[rev-vdW-DF2] NbMoSeSTe2 (P3m1): conventional cell volume = 135.9 Å³, number of formula units Z = 1